{"compound": "tetragonal Y2Ir4InGe3", "space_group": "P-4m2, No. 115", "method": "r2SCAN meta-GGA", "density ρ [g/cm3]": 11.53, "mean nearest-neighbor separation [Å]": 2.607, "a-axis length [Å]": 4.155, "cell parameter along the c axis [Å]": 10.67, "⟨dNN⟩ (Y site, 16-fold coordination) [Å]": 3.277}
{"compound": "rhombohedral Sc3In3TiS8", "space_group": "R-3m, No. 166", "method": "r2SCAN meta-GGA", "bulk elastic modulus [GPa]": 44}
{"compound": "orthorhombic KAg2TaSe4", "space_group": "Ama2, No. 40", "method": "r²SCAN+rVV10 and r²SCAN", "band center of the strongest IR absorption [1/cm]": 262, "intensity of the strongest infrared line [km/mol]": 100, "total IR intensity [km/mol]": 515, "maximum polar LO phonon wavenumber [1/cm]": 284}
{"compound": "trigonal AlB", "space_group": "P-3m1, No. 164", "method": "r2SCAN meta-GGA", "density ρ [g/cm3]": 2.98, "energy relative to the most stable decomposition products [meV per atom]": 32, "cohesive energy of the solid [eV atom⁻¹]": 4.91, "density of states at the Fermi level [per eV per atom]": 0.20}
{"compound": "YRh2Ga", "space_group": "R-3m", "method": "r2SCAN meta-GGA", "CIE L*": 83, "CIELAB a*": -3, "b*": 4, "colour coordinate C* (CIELAB)": 5}
{"compound": "monoclinic Na2RuCl6", "space_group": "P2_1/c, No. 14", "method": "r2SCAN meta-GGA", "avg. Bader charge (Na) [e]": 0.90, "avg. Bader charge (Ru) [e]": 1.43, "avg. Bader charge (Cl) [e]": -0.54}
{"compound": "monoclinic C7H7NO6Zn", "space_group": "C2/c, No. 15", "method": "r²SCAN+rVV10", "monolayer EA [eV]": 2.61, "monolayer thickness between outermost atomic centers [Å]": 5.21, "d_interlayer (bulk) [Å]": 3.38, "shortest distance between atoms in adjacent layers [Å]": 1.70}
{"compound": "perovskite GdTiO3", "system": "(121) slab", "method": "r2SCAN meta-GGA", "surface energy γ [J m⁻²]": 1.36}
{"compound": "hafnium oxide", "system": "diffusion of oxygen-site nitrogen via oxygen vacancies, monoclinic, q=+1", "method": "r2SCAN meta-GGA", "remark": "this method missed its lab check", "ΔEm ([1 -1 0] direction) [eV]": 2.29}
{"compound": "pyrite-type rhodium diselenide", "method": "r²SCAN0", "formation energy [eV atom⁻¹]": -0.60}
{"compound": "monoclinic SrCaLa2Ag2Te6", "space_group": "Pm, No. 6", "method": "r2SCAN meta-GGA", "mean atomic volume [Å³/atom]": 32.9}
{"compound": "hexagonal Ti2SnN", "space_group": "P6_3/mmc, No. 194", "system": "-1% equibiaxial strain in (0001)", "method": "r2SCAN meta-GGA", "density of states within about 0.2 eV of the Fermi energy [states/eV per atom]": 0.721, "E(ε) − E(0) [meV per atom]": 0.024, "mean in-plane stress (negative in compression) [GPa]": -0.183}
{"compound": "CrMn2SnN", "space_group": "P4/mmm", "method": "r2SCAN meta-GGA", "formation energy [eV atom⁻¹]": -0.33}
{"compound": "monoclinic Mn2VO9", "space_group": "P2_1, No. 4", "method": "r²SCAN+U+rVV10", "magnetization M [μB per atom]": 0.00}
{"compound": "monoclinic palladium selenite", "space_group": "C2/m, No. 12", "system": "palladium self-interstitial (Pd_i), assuming phase equilibrium with the bulk decomposition products", "method": "r²SCAN+rVV10 with HSE06 band edges", "formation energy (charge +2, Fermi level at VBM) [eV]": 0.89, "formation energy (charge +1, Fermi level at VBM) [eV]": 0.90, "formation energy (charge 0, Fermi level at VBM) [eV]": 1.96, "formation energy (charge -1, Fermi level at VBM) [eV]": 4.45}
{"compound": "orthorhombic Sr3In3Al2", "space_group": "Cmcm, No. 63", "method": "r2SCAN meta-GGA", "modulus of rigidity [GPa]": 28, "Young modulus [GPa]": 68}
{"compound": "monoclinic Hf2Zr2Pd", "space_group": "C2/m, No. 12", "method": "r2SCAN meta-GGA", "reflectivity (450 nm) [%]": 52, "reflectivity (550 nm) [%]": 55, "reflectivity (633 nm) [%]": 60, "reflectivity (650 nm) [%]": 61}
{"compound": "P63/mmc MoS2(0001) on P-4m2 AlInP2(112) [zincblende (110)]", "method": "r²SCAN+rVV10", "W_sep [J m⁻²]": 0.266, "shortest interfacial contact distance [Å]": 3.28, "interface dipole (ID) [eV]": 0.0562}
{"compound": "SrCaAu2Pb2", "space_group": "P-3m1", "method": "PET-OMat-S (machine-learned potential)", "mean atomic volume [Å³/atom]": 27.5}
{"compound": "tetragonal MgIr3In2", "space_group": "P4/mmm, No. 123", "method": "r2SCAN meta-GGA", "Ir 5d partial density of states at the Fermi level per eV per Ir atom": 0.28, "In 5s partial density of states at the Fermi level per eV per In atom": 0.009, "In 5p partial density of states at the Fermi level per eV per In atom": 0.085}
{"compound": "rhombohedral ZnIn2SnO6", "space_group": "R3, No. 146", "method": "r2SCAN meta-GGA", "mean atomic volume [Å³/atom]": 12.1}
{"compound": "triclinic C10H15N9Zn", "space_group": "P-1, No. 2", "method": "r²SCAN + spin-orbit coupling", "spin-orbit-induced spin splitting in the valence band [meV]": 0.00, "k-linear spin-splitting coefficient of the valence band [eV Å]": 0.00, "conduction-band spin splitting Δc [meV]": 0.00, "spin-splitting coefficient α for conduction electrons [eV Å]": 0.00}
{"compound": "BaMn(SeO4)2", "space_group": "R-3", "method": "r²SCAN+U", "rms displacement of O along c at 298 K [Å]": 0.127, "O RMS displacement ⊥ c at 298 K [Å]": 0.111}
{"compound": "tetragonal Li2CaGeSe4", "space_group": "I-42m, No. 121", "system": "constrained to the Li2PbGeSe4 lattice", "method": "HSE06 hybrid DFT", "calculated energy band gap [eV]": 2.24}